Formula; Space group; Functional; Energy above hull [meV/atom]; Cohesive energy [eV/atom]; States at Fermi level [per eV per atom]; Unenhanced Sommerfeld coefficient [mJ/(mol K²)]; Density [g/cm³]; Formation energy with spin-orbit coupling [eV/atom]
SrFe2Sn2; Pmmn; r2SCAN meta-GGA; 254; 3.64; 0.57; 6.75; 6.29; -0.109